DFT results

monoclinic As₂Te₃(100)/cubic AgBr(100) interface by r2SCAN+rVV10 with HSE06 band edges => VBO (As₂Te₃ relative to AgBr) 0.602 eV, CBO (As₂Te₃ relative to AgBr) -0.677 eV
rhombohedral YOF(0001)/orthorhombic Ca₂SnO₄(010) interface by r2SCAN+rVV10 with HSE06 band edges => VBO (YOF relative to Ca₂SnO₄) -0.07 eV, CBO (YOF relative to Ca₂SnO₄) 2.11 eV
rock-salt KF(100)/tetragonal KN₃(001) interface by r2SCAN+rVV10 with HSE06 band edges => VBO (KF relative to KN₃) -1.16 eV, CBO (KF relative to KN₃) 1.72 eV
CaFe2O4-type SrY₂O₄(001)/tetragonal BaTiO₃(110) interface by r2SCAN+rVV10 with HSE06 band edges => VBO (SrY₂O₄ relative to BaTiO₃) -0.0827 eV, CBO (SrY₂O₄ relative to BaTiO₃) 1.93 eV
orthorhombic Sr₂Ge(100)/rhombohedral InBO₃(10-11) interface by r2SCAN+rVV10 with HSE06 band edges => VBO (Sr₂Ge relative to InBO₃) 4.03 eV, CBO (Sr₂Ge relative to InBO₃) 0.0537 eV
rhombohedral ZrCl₂(0001)/hexagonal SrP(10-10) interface by r2SCAN+rVV10 with HSE06 band edges => VBO (ZrCl₂ relative to SrP) -0.12 eV, CBO (ZrCl₂ relative to SrP) 0.11 eV
hexagonal AgCoO₂(10-12)/tetragonal CuInSe₂(101) interface by r2SCAN+rVV10 with HSE06 band edges => VBO (AgCoO₂ relative to CuInSe₂) -1.16 eV, CBO (AgCoO₂ relative to CuInSe₂) 0.898 eV
tetragonal AgGaSe₂(110)/tetragonal AgInS₂(110) interface, fit 3 by r2SCAN+rVV10 with dielectric-dependent hybrid r2SCAN band edges (remark: this method missed its lab check) => VBO (AgGaSe₂ relative to AgInS₂) 0.46 eV, CBO (AgGaSe₂ relative to AgInS₂) 0.31 eV
cubic BaO(100)/tetragonal BaWO₄(001) interface by r2SCAN+rVV10 with HSE06 band edges => VBO (BaO relative to BaWO₄) 2.39 eV, CBO (BaO relative to BaWO₄) -0.595 eV
cubic C(110)/monoclinic Cu₂GeS₃(010) interface by r2SCAN+rVV10 with HSE06 band edges => VBO (C relative to Cu₂GeS₃) -0.99 eV, CBO (C relative to Cu₂GeS₃) 3.09 eV
monoclinic V₂O₅(001)/rhombohedral Ge₄As₂Te₇(0001) interface by r2SCAN+rVV10 with HSE06 band edges => VBO (V₂O₅ relative to Ge₄As₂Te₇) -2.65 eV
orthorhombic CaSO₄(100)/tetragonal CuGaS₂(101) interface by r2SCAN+rVV10 with HSE06 band edges => VBO (CaSO₄ relative to CuGaS₂) -3.56 eV, CBO (CaSO₄ relative to CuGaS₂) 2.47 eV
cubic PbTiO₃(100)/cubic NaCl(100) interface by r2SCAN+rVV10 with HSE06 band edges => VBO (PbTiO₃ relative to NaCl) 0.905 eV, CBO (PbTiO₃ relative to NaCl) -3.07 eV
orthorhombic Al₄CO₄(110)/chalcopyrite CuBS₂(103) interface by r2SCAN+rVV10 with HSE06 band edges => VBO (Al₄CO₄ relative to CuBS₂) -1.39 eV, CBO (Al₄CO₄ relative to CuBS₂) 1.08 eV
cubic CuBr(110)/tetragonal InGaP₂(100) [zincblende (110)] interface, fit 3 by r2SCAN+rVV10 (remark: this method missed its lab check) => VBO (CuBr relative to InGaP₂) 0.92 eV, CBO (CuBr relative to InGaP₂) 0.41 eV
tetragonal CdZnTe₂(100) [zincblende (110)]/orthorhombic Zn₂SnO₄(100) [spinel (110)] interface by r2SCAN+rVV10 with HSE06 band edges => VBO (CdZnTe₂ relative to Zn₂SnO₄) 2.22 eV, CBO (CdZnTe₂ relative to Zn₂SnO₄) 0.932 eV
cubic AlP(110)/tetragonal CuAlSe₂(110) interface by r2SCAN+rVV10 with HSE06 band edges => VBO (AlP relative to CuAlSe₂) -0.37 eV
orthorhombic PbBi₂S₄(100)/hexagonal CdS(0001)A interface by r2SCAN+rVV10 with HSE06 band edges => VBO (PbBi₂S₄ relative to CdS) 0.158 eV, CBO (PbBi₂S₄ relative to CdS) -0.751 eV
rhombohedral AlF₃(01-12)/orthorhombic Ca₂Ge(001) interface by r2SCAN+rVV10 with HSE06 band edges => VBO (AlF₃ relative to Ca₂Ge) -8.04 eV, CBO (AlF₃ relative to Ca₂Ge) 2.01 eV
trigonal SrMg₂Bi₂(0001)/trigonal Ag₂BaS₂(0001) interface by r2SCAN+rVV10 with HSE06 band edges => VBO (SrMg₂Bi₂ relative to Ag₂BaS₂) 1.49 eV, CBO (SrMg₂Bi₂ relative to Ag₂BaS₂) 0.0698 eV
R-3m NaInSe2(10-14) on Pmc21 ScAlN2(110) [wurtzite (10-10)] by r2SCAN+rVV10 with HSE06 band edges => VBO (NaInSe₂ relative to ScAlN₂) -0.08 eV, CBO (NaInSe₂ relative to ScAlN₂) -2.50 eV
cubic AlP(111)A/tetragonal TeO₂(110) interface by r2SCAN+rVV10 with HSE06 band edges => VBO (AlP relative to TeO₂) 1.34 eV, CBO (AlP relative to TeO₂) -0.52 eV
tetragonal CaO₂(001)/hexagonal GaN(10-10) interface by r2SCAN+rVV10 with HSE06 band edges => VBO (CaO₂ relative to GaN) -0.46 eV, CBO (CaO₂ relative to GaN) 1.45 eV
trigonal SnSe₂(0001)/rhombohedral Bi₂Te₃(0001) interface by r2SCAN+rVV10 with HSE06 band edges => VBO (SnSe₂ relative to Bi₂Te₃) -0.830 eV, CBO (SnSe₂ relative to Bi₂Te₃) 0.177 eV
Cmc21 Si2N2O(010) on I4/mmm Ba2SnO4(001) by r2SCAN+rVV10 with HSE06 band edges => VBO (Si₂N₂O relative to Ba₂SnO₄) 0.67 eV, CBO (Si₂N₂O relative to Ba₂SnO₄) 2.90 eV
F-43m ZnSe(110) on R-3m RbTmO2(0001), fit 2 by r2SCAN+rVV10 with HSE06 band edges (remark: 4f levels left out) => VBO (ZnSe relative to RbTmO₂) -1.74 eV, CBO (ZnSe relative to RbTmO₂) -4.51 eV
I-42d ZnSiAs2(110) on F-43m CuBr(110) by HSE06 hybrid DFT (remark: this method missed its lab check) => VBO (ZnSiAs₂ relative to CuBr) 0.36 eV, CBO (ZnSiAs₂ relative to CuBr) -0.13 eV
tetragonal Ba₂TiSi₂O₈(100)/TiO₂(112) (I4₁/amd) interface by r2SCAN+rVV10 with HSE06 band edges => VBO (Ba₂TiSi₂O₈ relative to TiO₂) -1.36 eV, CBO (Ba₂TiSi₂O₈ relative to TiO₂) 0.910 eV
cubic SrS(100)/rhombohedral NaInSe₂(01-12) interface, fit 2 by r2SCAN+rVV10 with HSE06 band edges => VBO (SrS relative to NaInSe₂) 1.09 eV, CBO (SrS relative to NaInSe₂) 2.73 eV
I-42d CdGeAs2(110) on F-43m CdS(110) by HSE06 hybrid DFT (remark: not checked against measurements) => VBO (CdGeAs₂ relative to CdS) 1.38 eV, CBO (CdGeAs₂ relative to CdS) -0.27 eV
tetragonal CdSnP₂(100)/tetragonal AlInAs₂(001) [zincblende (100)] interface, fit 3 by HSE06 hybrid DFT (remark: not checked against measurements) => VBO (CdSnP₂ relative to AlInAs₂) -0.18 eV, CBO (CdSnP₂ relative to AlInAs₂) -0.39 eV
trigonal Nd₂O₂S(01-11)/cubic GaAs(110) interface, fit 3 by r2SCAN+rVV10 with HSE06 band edges (remark: 4f levels left out) => VBO (Nd₂O₂S relative to GaAs) -1.57 eV, CBO (Nd₂O₂S relative to GaAs) 1.01 eV